Computed values

Zr6Ru5Cu (space group Immm)
functional: DFT-r2SCAN
reflectance at a wavelength of 450 nm: 47 %
reflectance at a wavelength of 550 nm: 48 %
reflectance at a wavelength of 633 nm: 52 %
reflectance at a wavelength of 650 nm: 53 %

Y<sub>5</sub>Zn<sub>2</sub> (space group #15)
functional: DFT-r2SCAN
formation energy from the elements: -0.2 eV/atom